Within DFT (r2SCAN), rhombohedral ErKO2 (R-3m) (remark: 4f levels left out) is found to have an energy above hull (E_hull) of 0.0 meV atom⁻¹ and a calculated density of 6.36 g/cm3. As measured, it has a density of 6.25 g/cm³ (α-NaFeO2 type, X-ray density).
Within DFT (r2SCAN), rhombohedral InGaZnO4 (indium gallium zinc oxide) (R3m) (+1% uniaxial strain along [0001]) is found to have a ⟨ε⊥⟩ of -0.307 %.
La2Ir4InGe3 (P-4m2) was studied in DFT (r2SCAN), where its shear modulus equals 45.7 GPa, its Young's modulus of elasticity equals 125 GPa, its Poisson ratio equals 0.36, its calculated density equals 11.8 g/cm3, its B equals 153 GPa and its universal anisotropy equals 0.31.
Within DFT (r2SCAN), monoclinic MgCaLiSiN3 (C2/m) is found to have a me*[010] of 0.48 m₀, an electron effective mass at 38° from the normal to the ab plane of 1.5 m₀ and an effective mass of electrons at an angle of 38° to the crystallographic a axis of 6.0 m₀.
Within HSE06 + SOC, a Ga0.875In0.125N/Al0.625In0.375N heterostructure on GaN(0001) is found to have a calculated Eg(In0.125Ga0.875N) of 2.746 eV and a calculated Eg(In0.375Al0.625N) of 2.795 eV.
Holes in monoclinic Sb2AsSe2 (C2/m) was studied in r2SCAN + SOC (remark: The undoped crystal's own electrons and holes change the coefficient by 10 μV/K or more up to 10¹⁹ per cm³ at 300 K, up to 10¹⁹ at 600 K and up to 10²⁰ at 900 K, and the second set's often at heavier doping and lower temperature too. Those values, of which some even have their sign reversed, hang on the gap, and on giving electrons and holes the same relaxation time. r2SCAN usually makes a gap too narrow. HSE06 gives these bands a gap of 0.29 eV), where its Seebeck coefficient (1e+18 cm⁻³ doping, 600 K) equals -79 μV K⁻¹, its Seebeck coefficient (1e+19 cm⁻³ doping, 600 K) equals 54 μV K⁻¹, its Seebeck coefficient (1e+20 cm⁻³ doping, 600 K) equals 145 μV K⁻¹ and its Seebeck coefficient (1e+21 cm⁻³ doping, 600 K) equals 55 μV K⁻¹.
Within DFT (PBEsol), WIn2AsO8 (Cmmm) is found to have a mean density of states in a window of roughly ±0.4 eV centred on EF of 0.104 states/eV per atom, a shear modulus (VRH average) of 79.55 GPa, a Young's modulus (Voigt–Reuss–Hill average) of 205.1 GPa, a VRH Poisson's ratio of 0.289, a polycrystalline longitudinal sound velocity of 6.087 km s⁻¹ and an aggregate shear-wave velocity VS of 3.315 km s⁻¹.
Within DFT (r2SCAN), rhombohedral Y8AsP4S3 (R-3m) is found to have a shear modulus of 63.2 GPa, a Young's modulus of elasticity of 154 GPa, a Poisson ratio of 0.22, a calculated density of 4.64 g/cm3, a B of 91.4 GPa and a universal anisotropy of 0.50.
Within hybrid DFT (HSE06), Nb on Li's site in Li3NbO4 (P2/c) (site 2e at 0 0.09 0.25) is found to have an E(+1/0) - E_VBM of 3.97 eV, an E_CBM - E(+1/0) of 1.51 eV, an E(0/-1) - E_VBM of 4.35 eV, an E_CBM - E(0/-1) of 1.13 eV, an E(-1/-2) - E_VBM of 4.75 eV and an E_CBM - E(-1/-2) of 0.73 eV.
Within r2SCAN+rVV10, monoclinic AcYCs2S4 (P2/m) is found to have an energy offset between the first and second valence bands of 0.00 eV.
Within PET-MAD-S 1.6 (machine-learned potential), rhombohedral Ti2WZr2C5 (R3m) (R3m order with 12% unlike pairs) is found to have a shear modulus (VRH average) of 165.9 GPa, a Young's modulus (Voigt–Reuss–Hill average) of 404.6 GPa, a maximum zone-centre vibrational frequency of the computational cell of 707.4 cm⁻¹, an E − E(R-3m order, 0% unlike pairs) of 2.890 meV atom⁻¹, a VRH Poisson's ratio of 0.220 and a polycrystalline longitudinal sound velocity of 7.768 km s⁻¹.
Within DFT (r2SCAN), monoclinic PuRbP2S7 (P21/c) is found to have a bulk modulus of 22 GPa.
Within hybrid DFT (HSE06), LaAg2Au2 (Immm) is found to have a calculated bandgap of 0.00 eV.
MgCu2Ge (Cmcm) was studied in DFT (r2SCAN), where its intraband plasma frequency equals 5.64 eV, its root mean square (RMS) electron velocity on the Fermi surface equals 7.39 ×10⁵ m/s, its ρ·λ equals 12.3 ×10⁻¹⁶ Ω m², its ħω_p,min equals 5.25 eV, its largest principal plasma frequency equals 6.25 eV and its figure of merit ρλ along the optimal transport axis equals 10.9 ×10⁻¹⁶ Ω m².
Within optB88-vdW, tetragonal NbTaY2Si2 (P-4m2) is found to have a mean density of states in a window of roughly ±0.2 eV centred on EF of 1.020 states/eV per atom.
Within DFT (r2SCAN), a dilute Mn solute in hexagonal Au2U (P6/mmm) (remark: it replaces Au) is found to have a solution enthalpy at the solid solubility limit of 0.40 eV, a volume change ΔV of 1.1 Å³ per solute atom and an impurity magnetic moment of 4.2 μB.
BiSb3Se6 (P21/m) was studied in r2SCAN+rVV10, where its calculated density equals 6.13 g/cm3, its energy above the convex hull of competing phases equals 23 meV atom⁻¹ and its cohesive energy per atom equals 3.02 eV per atom.
Substitutional Li on the Sr site (LiSr) in monoclinic Ca5SrS6 (C2/m) was studied in r2SCAN with HSE06 band edges, where its luminescence band width at room temperature for capture of an electron by the defect with charge 0 equals 0.41 eV.
Within r2SCAN with HSE06 band edges, Ga on the As site (GaAs) in wurtzite gallium(III) arsenide (P63mc) is found to have a ZPL (h⁺ capture at q = -2) of 0.72 eV, an E_rel (h⁺ capture at q = -2) of 0.14 eV, a mean phonon energy Eph for capture of a hole by the -2 charge state of 25 meV, a lower-bound Huang-Rhys factor for capture of a hole by the defect with charge -2 of 5.8, a ΔEb (classical, nonradiative hole capture, q = -2) of 0.58 eV and an emission peak energy for radiative hole capture in charge state -2 of 0.58 eV.
Sc3Ge2 (P4/mbm) was studied in DFT (r2SCAN), where its room-temperature resistivity equals 65.0 micro-ohm cm.
Within hybrid DFT (HSE06), Mg2Al2Se5 (P-3m1) is found to have a calculated lowest direct bandgap of 2.14 eV, a calculated energy gap including spin-orbit interaction of 2.00 eV and a calculated lowest direct energy gap with spin–orbit effects of 2.00 eV.
As on the Se site (AsSe) in tetragonal Ga2AgAsSe2 (I-4m2) (in the growth that favours it most) was studied in r2SCAN+rVV10 with HSE06 band edges (remark: further charges may be stable), where its formation energy with the Fermi level at midgap equals 0.45 eV.
cubic Al2FeTa3C (Fd-3m) was studied in DFT (r2SCAN), where its shear modulus equals 159 GPa, its Young's modulus of elasticity equals 381 GPa, its Poisson ratio equals 0.20, its calculated density equals 11.4 g/cm3, its B equals 208 GPa and its universal anisotropy equals 0.00.
Within r2SCAN+rVV10 with HSE06 band edges, a S vacancy (VS) in hexagonal HfS2 (hafnium disulphide) (P63/mmc) (in the growth that favours it most) (remark: further charges may be stable) is found to have a formation energy with the Fermi level at midgap of 1.36 eV.